Computed values

DFT (r2SCAN) run on C3ScTa2 [Immm] finished: energy above hull = 0.0 meV/atom, cohesive energy = 7.96 eV/atom, states at Fermi level = 0.23 per eV per atom, unenhanced Sommerfeld coefficient = 3.30 mJ/(mol K²), density = 10.77 g/cm³, formation energy with spin-orbit coupling = -0.826 eV/atom
DFT (r2SCAN) run on LaYAg [I4mm] finished: energy above hull = 40 meV/atom, cohesive energy = 3.82 eV/atom, states at Fermi level = 0.83 per eV per atom, unenhanced Sommerfeld coefficient = 5.88 mJ/(mol K²), density = 6.35 g/cm³
PBEsol+DMFT run on Co5Ge4NiPt2 [Fmm2] finished: electronic heat capacity coefficient γ = 68.87 mJ/(mol K²)
PBEsol+DMFT run on Fe2Hf3Si4 [C2/m] finished: electronic heat capacity coefficient γ = 11.673 mJ/(mol K²)
PBEsol+DMFT run on B3V [C2/m] finished: electronic heat capacity coefficient γ = 2.212 mJ/(mol K²)
r2SCAN+rVV10 run on Ba2BiSnTe5 [Cmc21] finished: energy above hull = 23 meV/atom, cohesive energy = 3.62 eV/atom, states at Fermi level = 0.20 per eV per atom, unenhanced Sommerfeld coefficient = 4.32 mJ/(mol K²), density = 6.14 g/cm³, formation energy with spin-orbit coupling = -1.046 eV/atom
DFT (r2SCAN) run on AsCuHfSi [P4/nmm] finished: energy above hull = 12 meV/atom, cohesive energy = 5.04 eV/atom, states at Fermi level = 0.15 per eV per atom, unenhanced Sommerfeld coefficient = 1.40 mJ/(mol K²), density = 9.03 g/cm³, formation energy with spin-orbit coupling = -0.586 eV/atom
DFT (r2SCAN) run on Ba2AlRuO6 [Fm-3m] finished: isochoric heat capacity (50 K) = 25 J/(mol K), isochoric heat capacity (100 K) = 79 J/(mol K), isochoric heat capacity (200 K) = 161 J/(mol K), isochoric heat capacity (298 K) = 200 J/(mol K), isochoric heat capacity (600 K) = 235 J/(mol K), isochoric heat capacity (1000 K) = 244 J/(mol K)
DFT (r2SCAN) run on AgSn4Sr2Zn3 [P-4m2] finished: energy above hull = 2 meV/atom, cohesive energy = 2.79 eV/atom, states at Fermi level = 0.30 per eV per atom, unenhanced Sommerfeld coefficient = 7.1 mJ/(mol K²), density = 6.44 g/cm³, formation energy with spin-orbit coupling = -0.394 eV/atom
r2SCAN+U run on F6FeNb [P-1] finished: isochoric heat capacity (50 K) = 40.8 J/(mol K), isochoric heat capacity (100 K) = 92.8 J/(mol K), isochoric heat capacity (200 K) = 147.2 J/(mol K), isochoric heat capacity (298 K) = 170.4 J/(mol K), isochoric heat capacity (600 K) = 191.2 J/(mol K), isochoric heat capacity (1000 K) = 196.0 J/(mol K)
DFT (r2SCAN) run on La4C5 [Pbam] finished: energy above hull = 4 meV/atom, cohesive energy = 6.28 eV/atom, states at Fermi level = 0.46 per eV per atom, unenhanced Sommerfeld coefficient = 9.63 mJ/(mol K²), density = 5.73 g/cm³
DFT (r2SCAN) run on Ni8P2Sb [C2/m] finished: energy above hull = 32 meV/atom, cohesive energy = 4.56 eV/atom, states at Fermi level = 0.45 per eV per atom, unenhanced Sommerfeld coefficient = 11.8 mJ/(mol K²), density = 8.35 g/cm³, formation energy with spin-orbit coupling = -0.331 eV/atom